{"formula": "Ti3Cu4", "sg": "I4/mmm", "case": "-2.4% axial strain along [001] at fixed cross-section", "xc": "PBEsol+DMFT", "Sommerfeld coefficient [mJ/(mol K²)]": 15.113}
{"formula": "Cs4In3PuBr12", "sg": "Im-3m", "xc": "r2SCAN+U", "energy above the convex hull [meV per atom]": 48, "density of states at the Fermi energy [per eV per atom]": 0.08, "Sommerfeld parameter γ from the bare DOS at EF [mJ/(mol K²)]": 3.8, "crystallographic density Dx [g/cc]": 4.40}
{"formula": "ordered Au2In0.5Al0.5", "sg": "P2_1/m", "xc": "r2SCAN", "energy above the convex hull [meV per atom]": 60, "energy of cohesion [eV/atom]": 3.48, "density of states at the Fermi energy [per eV per atom]": 0.30, "Sommerfeld parameter γ from the bare DOS at EF [mJ/(mol K²)]": 2.13, "crystallographic density Dx [g/cc]": 14.01, "energy of formation including the spin-orbit interaction [eV/atom]": -0.208}
{"formula": "Sr2Rh4AuSn3", "sg": "P-4m2", "xc": "r2SCAN", "energy above the convex hull [meV per atom]": 59, "energy of cohesion [eV/atom]": 4.45, "density of states at the Fermi energy [per eV per atom]": 0.41, "Sommerfeld parameter γ from the bare DOS at EF [mJ/(mol K²)]": 9.8, "crystallographic density Dx [g/cc]": 8.69, "energy of formation including the spin-orbit interaction [eV/atom]": -0.590}